formula & space group & functional & mass that the first step takes up as Ni [%] \\
\hline
GaAl5O9 & P-3 & r²SCAN & 35.8 \\